Calculated properties

* RbNaThCl6 (P-31c): r2SCAN+rVV10 unit cell volume (18 atoms) 601.0 Å³
* RaMgSbH (P3m1): r2SCAN volume of the conventional unit cell 109.7 Å³, number of formula units Z 1
* In₃P₂Sb (Cmc2₁): PET-OMAD-S (machine-learned potential) cell volume V (Z = 4) 676.6 Å³
* Ti₂ReCo (Fm3̄m): r2SCAN unit cell volume (Z = 4) 225.8 Å³, volume per atom 14.11 Å³